Calculated properties

[r²SCAN+U+rVV10] monoclinic AgMnSbO₄F₂ (P2₁/c): volume of the unit cell (Z = 4) = 411.1 Å³
[DFT (PBEsol)] trigonal ScBN₂ (P3m1): conventional cell volume = 39.84 Å³, number of formula units Z = 1